Calculated properties

Al$_3$Au$_4$Y$_2$ [Cmce] by r2SCAN => energy above the convex hull 45 meV atom⁻¹, cohesive energy 4.40 eV atom⁻¹, total DOS at the Fermi energy 0.34 per eV per atom, bare linear specific-heat coefficient γ$_b$ 7.20 mJ/(mol K²), crystallographic density D$_x$ 10.08 g/cm^3, formation energy with SOC -0.795 eV atom⁻¹
MoTiV$_2$ [P4/mmm] by r2SCAN => energy above the convex hull 52 meV atom⁻¹, cohesive energy 4.94 eV atom⁻¹, total DOS at the Fermi energy 1.08 per eV per atom, bare linear specific-heat coefficient γ$_b$ 10.24 mJ/(mol K²), crystallographic density D$_x$ 6.84 g/cm^3
C$_3$Ga$_3$Sc$_4$Ta$_2$ [C2/c] by r2SCAN => energy above the convex hull 25 meV atom⁻¹, cohesive energy 6.01 eV atom⁻¹, total DOS at the Fermi energy 0.35 per eV per atom, bare linear specific-heat coefficient γ$_b$ 9.8 mJ/(mol K²), crystallographic density D$_x$ 6.87 g/cm^3, formation energy with SOC -0.731 eV atom⁻¹
Au$_2$RhZn$_5$ [Fmmm] by PBEsol+DMFT => γ 4.960 mJ/(mol K²)
NiRh12Ir3 [P4/mmm] by r2SCAN => energy above the convex hull 18 meV atom⁻¹, cohesive energy 5.71 eV atom⁻¹, total DOS at the Fermi energy 1.11 per eV per atom, bare linear specific-heat coefficient γ$_b$ 41.9 mJ/(mol K²), crystallographic density D$_x$ 14.22 g/cm^3, formation energy with SOC -0.006 eV atom⁻¹
O$_4$TiW [Pnc2] by PBEsol+DMFT => γ 9.876 mJ/(mol K²)
VZrCN [P4/nmm], on the lattice of VTiCN by PBEsol+DMFT => γ 5.052 mJ/(mol K²)
Mn$_3$Nb$_2$Si [R-3m] by PBEsol+DMFT => γ 60.78 mJ/(mol K²)
Ce$_2$HfK$_3$S$_6$ [C2/m] by r²SCAN+rVV10 => energy above the convex hull 45 meV atom⁻¹, cohesive energy 5.01 eV atom⁻¹, total DOS at the Fermi energy 0.48 per eV per atom, bare linear specific-heat coefficient γ$_b$ 13.6 mJ/(mol K²), crystallographic density D$_x$ 4.13 g/cm^3, formation energy with SOC -1.961 eV atom⁻¹
Pt$_4$Ti$_3$Zn$_2$ [C2/m] by r2SCAN => energy above the convex hull 83 meV atom⁻¹, cohesive energy 5.22 eV atom⁻¹, total DOS at the Fermi energy 0.72 per eV per atom, bare linear specific-heat coefficient γ$_b$ 15.30 mJ/(mol K²), crystallographic density D$_x$ 12.44 g/cm^3, formation energy with SOC -0.791 eV atom⁻¹
CaLa$_2$O$_6$Sn [R-3] by r²SCAN, harmonic, at constant volume => C$_v$ (r2SCAN, harmonic, T = 298 K) 204 J/(mol K)
Ca$_4$Ir$_2$Zn$_3$ [C2/m] by r2SCAN => energy above the convex hull 50 meV atom⁻¹, cohesive energy 3.38 eV atom⁻¹, total DOS at the Fermi energy 0.45 per eV per atom, bare linear specific-heat coefficient γ$_b$ 9.54 mJ/(mol K²), crystallographic density D$_x$ 5.87 g/cm^3, formation energy with SOC -0.367 eV atom⁻¹
Ag$_2$Ca$_5$Pt [Pbam] by r2SCAN => energy above the convex hull 37 meV atom⁻¹, cohesive energy 3.18 eV atom⁻¹, total DOS at the Fermi energy 0.53 per eV per atom, bare linear specific-heat coefficient γ$_b$ 10.00 mJ/(mol K²), crystallographic density D$_x$ 4.42 g/cm^3, formation energy with SOC -0.432 eV atom⁻¹
B$_2$CuO$_{16}$S$_4$ [P-1] by r2SCAN => vibrational contribution to the entropy at 50 K 32 J/(mol K), vibrational contribution to the entropy at 100 K 94 J/(mol K), vibrational contribution to the entropy at 200 K 221 J/(mol K), vibrational contribution to the entropy at 298 K 336 J/(mol K), vibrational contribution to the entropy at 600 K 619 J/(mol K), vibrational contribution to the entropy at 1000 K 876 J/(mol K)
GaIr$_2$Ni$_5$ [Fmmm] by r2SCAN => energy above the convex hull 63 meV atom⁻¹, cohesive energy 5.13 eV atom⁻¹, total DOS at the Fermi energy 1.03 per eV per atom, bare linear specific-heat coefficient γ$_b$ 19.52 mJ/(mol K²), crystallographic density D$_x$ 12.94 g/cm^3, formation energy with SOC -0.095 eV atom⁻¹
O$_3$PtSr [Cmcm] by r2SCAN => vibrational contribution to the entropy at 50 K 6.0 J/(mol K), vibrational contribution to the entropy at 100 K 24.5 J/(mol K), vibrational contribution to the entropy at 200 K 64.0 J/(mol K), vibrational contribution to the entropy at 298 K 99.0 J/(mol K), vibrational contribution to the entropy at 600 K 174.5 J/(mol K), vibrational contribution to the entropy at 1000 K 235.5 J/(mol K)